## Tl3AsSe4 (space group Pnma)
HSEsol results
ΔEf: -0.30 eV per atom

## Ac₂(CN₂)NI (space group No. 65)
r2SCAN results
Ac 6d orbital occupancy per atom: 1.4
centre of gravity of the occupied Ac 6d states with respect to the top of the valence band: -2.87 eV
Ac 5f orbital occupancy per atom: 0.4
centre of gravity of the occupied Ac 5f states with respect to the top of the valence band: -2.54 eV
C 2p orbital occupancy per atom: 1.9
centre of gravity of the occupied C 2p states with respect to the top of the valence band: -5.70 eV

## Mo₆CuAl (space group No. 200)
PET-MAD-S 1.6 (machine-learned potential) results
lowest zone-center optical phonon frequency (negative if imaginary): 141.3 cm^-1

## BaLa₂PtO₅ (space group No. 127), at 600 kelvin
r2SCAN results
lattice thermal conductivity κL: 1.6 W/(m·K)
lattice thermal conductivity κ_pure of isotopically pure material: 1.6 W/(m·K)
phonon thermal conductivity κph in grains of size 100 nm: 1.5 W/(m·K)
phonon thermal diffusivity: 0.63 mm²/s
volumetric specific heat at constant volume: 2.51 MJ/(m³ K)
anharmonic phonon linewidth as a percentage of phonon frequency (weighted by heat capacity): 7.0

## chromium(IV) oxide (CrO₂) (space group No. 62), V_{Cr}[0] defect, Cr-rich growth conditions
r²SCAN+U results
unrelaxed E_form: 10.03 eV
total moment difference (final − initial): -6 μ_B

## SrCa₃Sn₄O₁₂ (space group No. 6), hole-type charge carriers
r²SCAN+SOC results
thermoelectric power (TEP) at 300 K with doping of 1e+18 per cubic centimetre: 677 uV/K
thermoelectric power (TEP) at 300 K with doping of 1e+19 per cubic centimetre: 479 uV/K
thermoelectric power (TEP) at 300 K with doping of 1e+20 per cubic centimetre: 286 uV/K
thermoelectric power (TEP) at 300 K with doping of 1e+21 per cubic centimetre: 122 uV/K

## NiRh₂Cu₆ (space group No. 2)
r2SCAN results
ΔEf: 0.04 eV per atom

## CeCuPH (space group P-3m1)
r2SCAN results
Fermi-level DOS projected onto Ce 5d orbitals (per eV per Ce atom): 0.051
Fermi-level DOS projected onto Ce 4f orbitals (per eV per Ce atom): 1.03
Fermi-level DOS projected onto Cu 3d orbitals (per eV per Cu atom): 0.026
Fermi-level DOS projected onto P 3p orbitals (per eV per P atom): 0.024
Fermi-level DOS projected onto H 1s orbitals (per eV per H atom): 0.003

## MoRh3 on 4H-SiC(000-1)
r2SCAN results
interfacial energy: 0.28 J/m^2

## dicalcium hexaborate (Ca₂B₆O₁₁) (space group No. 14), V_{Ca} defect, atomic position 4e: 0.03, 0.01, 0.28
r²SCAN with HSE06 band edges results
unpaired electron number in the q = -1 state: 1
unpaired electron number in the q = -2 state: 0.00

## MgAl₃₈SiSb₄₀ (space group No. 111)
r²SCAN+rVV10 results
theoretical bandgap energy: 0.00 eV

## K₂DyBiSe₄ (space group No. 10)
HSE06 results
remark: 4f levels left out
theoretical bandgap energy: 2.50 eV

## La₅Ir₂Ge₅ (space group No. 12)
r2SCAN results
Ge 4s orbital occupancy per atom: 1.4
germanium 4s band centre (filled states only, Fermi level at zero): -8.29 eV
Ge 4p orbital occupancy per atom: 2.9
germanium 4p band centre (filled states only, Fermi level at zero): -2.16 eV

## NaInS₂ (space group No. 166), hole-type charge carriers
r²SCAN+SOC results
thermoelectric power (TEP) at 600 K with doping of 1e+18 per cubic centimetre: 785 uV/K
thermoelectric power (TEP) at 600 K with doping of 1e+19 per cubic centimetre: 587 uV/K
thermoelectric power (TEP) at 600 K with doping of 1e+20 per cubic centimetre: 389 uV/K
thermoelectric power (TEP) at 600 K with doping of 1e+21 per cubic centimetre: 198 uV/K

## V₂RuN (space group No. 194)
r2SCAN results
CIELAB lightness: 86
a* coordinate in CIELAB color space: -1
CIELAB b*: -1
C*: 1

## Au4Bi3Sb (space group Pm-3m)
r²SCAN+rVV10 results
dNN(Au–Bi): 2.90 angstrom
dNN(Au–Sb): 2.90 angstrom